Simulation summary

With r2SCAN with HSE06 band edges, we obtain for N on O's site in Ba3(PO4)2 in R-3m (site 18h at 0.15 0.85 0.57) a number of unpaired electrons in the +1 charge state of 2, a number of unpaired electrons in the 0 charge state of 1 and a number of unpaired electrons in the -1 charge state of 0.00.